Simulation summary

## LaPtSbO₆ (space group P312)
GGA-PBEsol results
computed energy band gap: 2.3 eV

## Bi contact to BP(110)
r2SCAN with HSE06 band edges results
remark: this method failed a lab check: a barrier's change between two contacts on one III–V crystal; this method failed a lab check: a barrier's change between two nitrides or other such compounds on Si or Ge
n-SBH: 1.37 eV
p-SBH: 0.57 eV